| formula | space group | case | observed | method | remark | result |
|---|---|---|---|---|---|---|
| tetragonal NpCuPO | P4/nmm | - | - | DFT-r2SCAN | - | V_zz(Cu) 1.16 ×10²¹ V/m²; copper electric field gradient (EFG) asymmetry parameter 0.16; magnitude of the Cu quadrupole coupling constant 6.17 MHz; highest nuclear quadrupole resonance frequency of copper 3.10 MHz; V_zz(P) -1.05 ×10²¹ V/m²; phosphorus electric field gradient (EFG) asymmetry parameter 0.23 |
| Sc6C2Se3S | C2/m | - | - | DFT-r2SCAN | - | mean Bader atomic volume of scandium 10.4 Å3; mean Bader atomic volume of carbon 19.4 Å3; mean Bader atomic volume of selenium 27.2 Å3; mean Bader atomic volume of sulfur 23.8 Å3 |
| Ca2Ni3Si2 | C2/m | - | - | DFT-r2SCAN | - | real part ε_1 of the complex permittivity for 633 nm light -0.68; ε″(633 nm) 15 |
| zinc-blende Si0.5Sn0.5 | - | +1.5% biaxial strain in the (111) plane, other dimensions held | - | PET-OMat-S (machine-learned potential) | without LO-TO splitting | highest-frequency Γ mode without LO–TO splitting 328 cm⁻¹ |
| tetragonal Ga4NAs2Sb | I-4 | - | - | PET-MAD-S 1.6 (machine-learned potential) | - | elastic stiffness c44 57.23 GPa; Poisson's ratio (Hill) 0.253; Vickers hardness predicted by an empirical model 6.656 GPa; polycrystalline P-wave velocity 4.846 km s⁻¹; polycrystalline transverse sound velocity 2.786 km s⁻¹; Θ_D (elastic) 335.9 K |
| rhombohedral Hf2V3Mn | R-3m | - | - | DFT-r2SCAN | - | average spin moment m_s per V site including the moments it induces 1.04 Bohr magnetons; average spin moment m_s per Mn site including the moments it induces 1.49 Bohr magnetons |
| monoclinic Fr2VTeSe2 | C2/m | - | - | r2SCAN+rVV10 | - | size of the spin moment per vanadium atom with spin-orbit interaction included 0.51 Bohr magnetons |
| Ca3Pt4Ge4 | Immm | - | - | DFT-r2SCAN | - | Ca-3d N(E_F) per eV per Ca atom 0.25; Pt-5d N(E_F) per eV per Pt atom 0.34; Ge-4s N(E_F) per eV per Ge atom 0.029; Ge-4p N(E_F) per eV per Ge atom 0.42 |
| tetragonal CaYAuZn | P4mm | - | - | DFT-r2SCAN | - | number of electrons in occupied 4d states per Y atom 2.5; mean energy of the filled yttrium 4d states measured from the Fermi level -2.13 eV; number of electrons in occupied 5d states per Au atom 9.7; mean energy of the filled gold 5d states measured from the Fermi level -4.89 eV; number of electrons in occupied 3d states per Zn atom 10; mean energy of the filled zinc 3d states measured from the Fermi level -7.22 eV |
| A-site-ordered perovskite SrCu3Sn4O12 | - | at 600 K | - | DFT-r2SCAN | - | phonon frequency at which cumulative κ_lat reaches 90% of the total 198 cm⁻¹ |
| Sc2IrAgC | P4/mmm | - | - | DFT-r2SCAN | - | closest Ir–C contact distance 1.92 angstrom; closest Sc–C contact distance 2.31 angstrom; closest Sc–Ag contact distance 3.00 angstrom |
| orthorhombic Ba6Zn2Ga | Immm | - | - | DFT-r2SCAN | - | formation energy from the elements -0.2 eV atom⁻¹ |
| A15 Mo3Sn | Pm-3n | - | - | CHGNet 0.3.0 (machine-learned potential) | - | wavenumber of the lowest-lying optical phonon at the Brillouin zone centre (negative if imaginary) 74.77 cm⁻¹ |
| trigonal ordered Sn0.25Si0.25Ge0.5 | P3m1 | at 3 GPa | - | DFT-r2SCAN | - | volumetric change -4.050 % |
| orthorhombic SrAu5Sb2 | Immm | - | - | DFT-r2SCAN | - | mean Bader atomic volume of strontium 19.9 Å3; mean Bader atomic volume of gold 23.4 Å3; mean Bader atomic volume of antimony 23.8 Å3 |
| trigonal CuPdAsO6 | P-31c | - | - | DFT-r2SCAN | - | B/G 2.78; v_l 6.28 km s⁻¹; shear wave velocity 3.09 km s⁻¹; mean sound velocity v_m 3.47 km s⁻¹; Debye temp. 481 K; minimum phonon thermal conductivity 1.5 W/mK |
| orthorhombic Ti5Nb5P6 | Amm2 | - | - | DFT-r2SCAN | - | ω_p 2.02 eV; √⟨v_F²⟩ 2.03 ×10⁵ m/s; product of resistivity and mean free path 26.9 ×10⁻¹⁶ Ω m²; min. plasma freq. 1.87 eV; ω_p,max 2.24 eV; resistivity–mean free path product along the best axis 23.3 ×10⁻¹⁶ Ω m² |
| rhombohedral LuBN2 | R-3c | - | - | DFT-r2SCAN | - | mass density 8.49 g/cm³; decomposition energy ΔE_d (compound minus competing phases) 88 meV atom⁻¹; atomization energy per atom 6.66 eV atom⁻¹ |
| monoclinic BaCaVF7 | P2_1/c | - | - | r2SCAN+U shifted to the HSE06 gap | - | optical absorption edge at 1 μm⁻¹ (direct transitions only) 6.52 eV; calculated absorption onset relative to the band gap 2.83 eV; optical absorption edge at 10 μm⁻¹ (direct transitions only) 7.89 eV; 589 nm absorption coefficient due to k-conserving transitions 0.00 per μm; ideal PCE at 0.5 μm absorber thickness (direct transitions only) 0.1 % |
| Ti5Ru4Zn | P4/mmm | - | - | DFT-r2SCAN | - | number of electrons in occupied 3d states per Ti atom 2.8; mean energy of the filled titanium 3d states measured from the Fermi level -2.44 eV; number of electrons in occupied 4d states per Ru atom 7.4; mean energy of the filled ruthenium 4d states measured from the Fermi level -3.01 eV; number of electrons in occupied 3d states per Zn atom 9.9; mean energy of the filled zinc 3d states measured from the Fermi level -7.32 eV |
| hcp Pt | P63/mmc | - | Pt (Fm-3m): cohesive energy 565.3 kJ/mol, or 5.859 eV per atom (enthalpy of atomisation) | DFT-r2SCAN | - | electronic density of states N(E_F) with SO coupling 1.45 per eV per atom; SOC-corrected cohesive energy 5.09 eV atom⁻¹ |
| monoclinic ordered CuTe0.5Se1.5 | Cc | - | - | r2SCAN's bands fitted to HSE06's (with spin-orbit coupling) | - | input bandgap (HSE06+SOC) 1.26 eV |
| Ba12GaSi3S20 | Pm | - | - | r2SCAN+rVV10 | - | number of electrons in occupied 5p states per Ba atom 6.0; DOS-weighted average of E − E_VBM over occupied Ba 5p states -12.11 eV; number of electrons in occupied 4s states per Ga atom 0.9; DOS-weighted average of E − E_VBM over occupied Ga 4s states -8.07 eV; number of electrons in occupied 4p states per Ga atom 1.9; number of electrons in occupied 3p states per Si atom 2.3 |
| MgAg2SnSe4 | P-42m | -3% uniaxial strain along [001] | - | DFT-HSE06 | - | calculated minimum vertical band gap 0.969 eV; strain energy 2.134 meV atom⁻¹; stress along the uniaxial loading direction (positive for tension) -0.795 GPa |
| rhombohedral K6TlF12 | R-3 | - | - | DFT-r2SCAN | - | DOS effective mass m_d* of the conduction band 6.5 m_e; effective conduction band density of states (300 K) 4.1e+20 cm^-3; energy offset of the next same-spin conduction band 0.00 eV; absolute energy difference between the majority- and minority-spin conduction band edges 3.31 eV; hole mass 16 m_e; m_dh* 18 m_e |
| trigonal InCrVF6 | P312 | - | - | r2SCAN + spin-orbit coupling | - | magnetic polarization J (spin only) 0.47 T |
| rhombohedral Cs4BeBi2 | R-3m | - | - | r2SCAN+rVV10 | - | atomic volume 51 Å^3/atom |
| orthorhombic NaCdP | Pnma | - | - | r2SCAN shifted to the HSE06 gap | - | calculated absorption onset relative to the band gap 0.11 eV; optical absorption edge at 10 μm⁻¹ (direct transitions only) 1.98 eV; 589 nm absorption coefficient due to k-conserving transitions 12 per μm; ideal PCE at 0.5 μm absorber thickness (direct transitions only) 25.9 % |
| SrPtP | P63/mmc | - | - | DFT-PBEsol | - | resistivity–mean free path product in the basal plane 10.24 10⁻¹⁶ Ω m²; Poisson's ratio (Hill) 0.326; polycrystalline P-wave velocity 4.225 km s⁻¹; polycrystalline transverse sound velocity 2.148 km s⁻¹; Θ_D (elastic) 257.9 K |
| monoclinic HgZr2Br4 | C2/m | - | - | DFT-HSE06 | - | calculated E_g (direct) 1.01 eV; calculated band gap including spin-orbit coupling 0.99 eV; calculated spin-orbit-corrected direct band-gap energy 1.01 eV |
| Sn4Se5S3 | Cm | - | - | DFT-r2SCAN | - | calculated band gap 0.7 eV |
| tetragonal Tl2CdGeTe4 | I-42m | (110)-oriented surface | - | DD-RSH-CAM, as a correction to r2SCAN+rVV10 | about 1.2 eV more on a face of like energy | E_vac − E_VBM (DD-RSH-CAM) 3.89 eV; E_vac − E_CBM (DD-RSH-CAM) 3.62 eV |